compound  space group  functional  result
RbCa3FeTa3O13  #4  r2SCAN  unit cell volume 555.2 Å³; number of atoms in the cell 42
Ba2CuTeO6  C2/m  r2SCAN  unit cell volume 567.2 Å³; number of atoms in the cell 40
LaAu4In  #216  MACE-MPA-0 (machine-learned potential)  unit cell volume (24 atoms) 520.1 Å³
SrLuPt2Ga2  #164  AM05  cell volume (6 atoms) 125.7 Å³
Pa2Np2S7  #8  r2SCAN  unit cell volume (22 atoms) 486.4 Å³
Ru5Os4Ga3Al3Si9  #2  r2SCAN  conventional cell volume (Z = 2) 676.8 Å³
MgTaRuCu  P4222  r2SCAN  cell volume (Z = 4) 243.6 Å³
U5Re3C8  #127  r2SCAN  cell volume V (Z = 2) 427.2 Å³